Simulation summary

antifluorite Mg2Sn [Fm-3m] was studied in HSE06+D3, where its unit cell volume equals 292.7 Å³, its number of formula units Z equals 4 and its volume per atom equals 24.39 Å³.
Within r²SCAN-L, SnN [P-62m] is found to have a unit cell volume of 87.02 Å³ and a number of formula units Z of 3.
Within DFT (r2SCAN), ScNiGa [P-62m] is found to have a unit cell volume of 138.1 Å³ and a number of formula units Z of 3.
ZrSn2O6 [P42/mnm] was studied in DFT (r2SCAN), where its unit cell volume equals 222.8 Å³, its number of formula units Z equals 2 and its volume per atom equals 12.38 Å³.
Ba2BiGa11O20 [Cm] was studied in DFT (r2SCAN), where its unit cell volume (Z = 2) equals 895.6 Å³.
Cr2Ir [Cmcm] was studied in DFT (PBEsol), where its unit cell volume (Z = 4) equals 148.0 Å³ and its volume per atom equals 12.34 Å³.
Within DFT (PBEsol), MoNiGe [Pnma] is found to have a unit cell volume (12 atoms) of 158.7 Å³ and a volume per atom of 13.22 Å³.
Within MACE-MPA-0 (machine-learned potential), ZrNi3Ge2Si2 [Pm] is found to have a unit cell volume (8 atoms) of 118.2 Å³.
Within DFT (r2SCAN), Y3Sc4Pb3C2 [I4/mmm] is found to have a unit cell volume (Z = 2) of 534.0 Å³ and a volume per atom of 22.25 Å³.
KV2O4(IO3)3 [Ima2] was studied in r²SCAN+D4, where its unit cell volume equals 1121 Å³, its number of formula units Z equals 4 and its volume per atom equals 14.75 Å³.
SrCu2O2 [I41/amd] was studied in DFT (PBEsol), where its unit cell volume (Z = 4) equals 286.6 Å³.
Within r²SCAN+rVV10, Ba3Sc2WO9 [P-3m1] is found to have a unit cell volume (15 atoms) of 207.8 Å³.
Within DFT (r2SCAN), La3PdPt2 [R-3c] is found to have a unit cell volume (hexagonal axes, Z = 6) of 963.0 Å³.
Within PET-MAD-S 1.6 (machine-learned potential), RbNaTiF6 [F-43m] is found to have a unit cell volume of 577.8 Å³ and a number of atoms in the cell of 36.
Cs4LaAc3S8 [R-3m] was studied in r²SCAN+rVV10, where its unit cell volume (hexagonal axes, Z = 3) equals 1633 Å³.
SrCuNiZn2 [Cmcm] was studied in MACE-MPA-0 (machine-learned potential), where its unit cell volume equals 378.0 Å³ and its number of atoms in the cell equals 20.